According to DFT-HSE06, orthorhombic PbSrGeO<sub>4</sub> (No. 19) has a calculated E<sub>g</sub> (direct) of 4.84 eV, a calculated band gap including spin-orbit coupling of 4.49 eV and a calculated spin-orbit-corrected direct band-gap energy of 4.50 eV. At the DFT-r2SCAN level, tetragonal BeZn<sub>3</sub>Te<sub>4</sub> (No. 121) shows a calculated E<sub>g</sub> (direct) of 2.31 eV.